1. RbSO3F in Pnma: r2SCAN meta-GGA Rb-site Vzz -2.61 ×10²¹ V/m², Rb quadrupolar asymmetry parameter ηQ 0.36, absolute value of the nuclear quadrupole coupling constant of rubidium 8.42 MHz, frequency of the uppermost Rb NQR line 4.30 MHz, S-site Vzz 10.3 ×10²¹ V/m², S quadrupolar asymmetry parameter ηQ 0.05
2. La5Cu2Ag5 in C2/m: r2SCAN meta-GGA Cu-site Vzz 5.26 ×10²¹ V/m², Cu quadrupolar asymmetry parameter ηQ 0.55, absolute value of the nuclear quadrupole coupling constant of copper 28.0 MHz, frequency of the uppermost Cu NQR line 14.7 MHz
3. TiTaGe2Sb2 in P4mm: r2SCAN meta-GGA Ti-site Vzz -2.37 ×10²¹ V/m², Ti quadrupolar asymmetry parameter ηQ 0.00, absolute value of the nuclear quadrupole coupling constant of titanium 14.2 MHz, frequency of the uppermost Ti NQR line 3.03 MHz, Ta-site Vzz -15.5 ×10²¹ V/m², Ta quadrupolar asymmetry parameter ηQ 0.00
4. Ba2ScGaO5 in Imma: r2SCAN meta-GGA Ba-site Vzz 10.3 ×10²¹ V/m², Ba quadrupolar asymmetry parameter ηQ 0.52, absolute value of the nuclear quadrupole coupling constant of barium 58.9 MHz, frequency of the uppermost Ba NQR line 30.8 MHz, Sc-site Vzz 4.95 ×10²¹ V/m², Sc quadrupolar asymmetry parameter ηQ 0.24
5. C12H19NO4 in P2_1: r²SCAN+rVV10 N-site Vzz 2.92 ×10²¹ V/m², N quadrupolar asymmetry parameter ηQ 0.98, absolute value of the nuclear quadrupole coupling constant of nitrogen 1.44 MHz, frequency of the uppermost N NQR line 1.44 MHz
6. AgAu5Zn2 in Pbam: r2SCAN meta-GGA Ag-site Vzz -4.33 ×10²¹ V/m², Ag quadrupolar asymmetry parameter ηQ 0.41, Zn-site Vzz -0.42 ×10²¹ V/m², Zn quadrupolar asymmetry parameter ηQ 0.03, absolute value of the nuclear quadrupole coupling constant of zinc 1.24 MHz, frequency of the uppermost Zn NQR line 0.373 MHz
7. Li5Ni3N3 in P-62m: r2SCAN meta-GGA Ni-site Vzz -2.49 ×10²¹ V/m², Ni quadrupolar asymmetry parameter ηQ 0.11, absolute value of the nuclear quadrupole coupling constant of nickel 9.75 MHz, frequency of the uppermost Ni NQR line 4.88 MHz, N-site Vzz -4.10 ×10²¹ V/m², N quadrupolar asymmetry parameter ηQ 0.34
8. YScZn2Sn2 in P6_3/mmc: r2SCAN meta-GGA Zn-site Vzz 0.75 ×10²¹ V/m², Zn quadrupolar asymmetry parameter ηQ 0.00, absolute value of the nuclear quadrupole coupling constant of zinc 2.22 MHz, frequency of the uppermost Zn NQR line 0.666 MHz, Sn-site Vzz -2.66 ×10²¹ V/m², Sn quadrupolar asymmetry parameter ηQ 0.00
9. Sc4Ni2RhAu in R-3m: r2SCAN meta-GGA Ni-site Vzz -0.30 ×10²¹ V/m², Ni quadrupolar asymmetry parameter ηQ 0.00, absolute value of the nuclear quadrupole coupling constant of nickel 1.16 MHz, frequency of the uppermost Ni NQR line 0.581 MHz, Rh-site Vzz 1.61 ×10²¹ V/m², Rh quadrupolar asymmetry parameter ηQ 0.00
10. Ca2RuIrO6 in C2/m: r2SCAN meta-GGA Ca-site Vzz 0.42 ×10²¹ V/m², Ca quadrupolar asymmetry parameter ηQ 0.45, absolute value of the nuclear quadrupole coupling constant of calcium 0.411 MHz, frequency of the uppermost Ca NQR line 0.086 MHz, Ru-site Vzz 11.2 ×10²¹ V/m²
11. LiAgO2 in P4_2/mmc: r2SCAN meta-GGA O-site Vzz -14.2 ×10²¹ V/m², O quadrupolar asymmetry parameter ηQ 0.31, absolute value of the nuclear quadrupole coupling constant of oxygen 8.80 MHz, frequency of the uppermost O NQR line 2.59 MHz
12. Cs3GeAsSe5 in P21/c: r²SCAN+rVV10 Ge-site Vzz -9.00 ×10²¹ V/m², Ge quadrupolar asymmetry parameter ηQ 0.59, absolute value of the nuclear quadrupole coupling constant of germanium 42.7 MHz, frequency of the uppermost Ge NQR line 6.90 MHz, As-site Vzz -19.2 ×10²¹ V/m², As quadrupolar asymmetry parameter ηQ 0.39